DFT results

DFT-HSE06 run on intermetallic W₅Ru₃ (Cmmm, orthorhombic) finished: volume of the conventional unit cell = 240.0 Å³, number of atoms in the cell = 16, volume per atom = 15.00 Å³
r2SCAN+rVV10 run on Bi₂PbO₄Br₂ (Cmce, orthorhombic) finished: volume of the conventional unit cell (Z = 4) = 744.1 Å³